DFT results

Ti₃CuAl₂ (Pm) was studied in PBEsol, where its near-Fermi-level density of states (DOS, window half-width ≈ 0.2 eV) equals 0.709 states/eV per atom, its Hill shear modulus equals 50.21 GPa, its VRH Young's modulus equals 132.1 GPa, its direction-averaged Drude plasma frequency equals 2.587 eV, its directionally averaged resistivity–mean free path product equals 21.80 10⁻¹⁶ Ω m² and its Poisson's ratio (Hill) equals 0.315.

Within vdW-DF-cx, TiTaAl₆ (P4/mmm) is found to have a near-Fermi-level density of states (DOS, window half-width ≈ 0.2 eV) of 0.280 states/eV per atom.

The (110) face of NiAl₄ (I4/mmm) (film thickness 5.9 Å) was studied in r²SCAN (remark: doubtful), where its near-Fermi-level density of states (DOS, window half-width ≈ 0.2 eV) equals 0.453 states/eV per atom.

Within LDA, Sn2Si5C (Cm) is found to have a near-Fermi-level density of states (DOS, window half-width ≈ 0.2 eV) of 0.048 states/eV per atom.

Within vdW-DF3-opt2, the (100) surface of LaRh2P2 (P4/nmm) (6.2 Å film) is found to have a near-Fermi-level density of states (DOS, window half-width ≈ 0.2 eV) of 0.547 states/eV per atom.

TiPt2Al5 (I4/mmm) (+2.4% uniaxial strain along [100], other dimensions held) was studied in r2SCAN+SOC, where its near-Fermi-level density of states (DOS, window half-width ≈ 0.2 eV) equals 0.288 states/eV per atom.

Within LDA, TiPt₂Cu (I4/mmm) is found to have a near-Fermi-level density of states (DOS, window half-width ≈ 0.2 eV) of 0.420 states/eV per atom and an average electron speed at the Fermi level of 5.098 10⁵ m/s.

Within LDA, SrAuZn₂Ga (Imm2) (with the lattice vectors of SrCuZn₂Ga) is found to have a near-Fermi-level density of states (DOS, window half-width ≈ 0.2 eV) of 0.441 states/eV per atom.